DFT results

Formula & Space group & Case & Theory & Result \\
\hline
CsYMo2O8 & P2/c & - & DFT-r2SCAN & highest polar longitudinal frequency 966 cm-1 \\
ordered Mg$_{0.25}$Zn$_{0.75}$Se(100) surface & P$\bar{4}$3m & top layer a half-occupied layer of Zn, then 2 Se, from the bulk band edges & DFT-HSE06 & surface electron affinity 3.56 eV \\